First-principles data

Compound; Symmetry; Method; Remark; Result
Sr6YAl(BO3)6; No. 148; r2SCAN; -; "fixed-lattice dE_CBM/dT at 300 K -0.55 meV/K; fixed-lattice zero-point renormalisation of the conduction band edge -275 meV; CB edge energy shift ΔEc at 300 K excluding lattice expansion -369 meV"
BaCu2Se2; Pnma; r2SCAN; -; "VBM shift per unit temperature at 300 K excluding lattice expansion -0.02 meV/K; zero-point renormalization of the valence band maximum at fixed lattice parameters 18 meV; electron–phonon renormalisation of the valence band maximum at 300 K with fixed lattice parameters 8 meV"
CoSbS; Pbca; r2SCAN; -; "VBM shift per unit temperature at 300 K excluding lattice expansion 0.15 meV/K; zero-point renormalization of the valence band maximum at fixed lattice parameters 28 meV; electron–phonon renormalisation of the valence band maximum at 300 K with fixed lattice parameters 56 meV"
silver gold phosphide (AgAuP3); No. 12; r2SCAN; By 300 K the gap moves by over half of itself, which is too much for a theory of second order; "fixed-lattice dE_CBM/dT at 300 K 0.05 meV/K; fixed-lattice zero-point renormalisation of the conduction band edge -13 meV; CB edge energy shift ΔEc at 300 K excluding lattice expansion 5 meV"
ordered Cd0.75Zn0.25Te; No. 121; r2SCAN; -; "fixed-lattice dE_CBM/dT at 300 K -0.13 meV/K; fixed-lattice zero-point renormalisation of the conduction band edge -14 meV; CB edge energy shift ΔEc at 300 K excluding lattice expansion -47 meV"
lithium bismuth fluoride (LiBiF4); No. 88; r2SCAN; -; "VBM shift per unit temperature at 300 K excluding lattice expansion 0.51 meV/K; zero-point renormalization of the valence band maximum at fixed lattice parameters 462 meV; electron–phonon renormalisation of the valence band maximum at 300 K with fixed lattice parameters 526 meV"
ilmenite-type CuVO3; R-3; r2SCAN; -; "fixed-lattice dE_CBM/dT at 300 K -0.18 meV/K; fixed-lattice zero-point renormalisation of the conduction band edge -70 meV; CB edge energy shift ΔEc at 300 K excluding lattice expansion -99 meV"
chalcopyrite AgGaSe2; I-42d; r2SCAN; -; "fixed-lattice dE_CBM/dT at 300 K -0.06 meV/K; fixed-lattice zero-point renormalisation of the conduction band edge -17 meV; CB edge energy shift ΔEc at 300 K excluding lattice expansion -29 meV"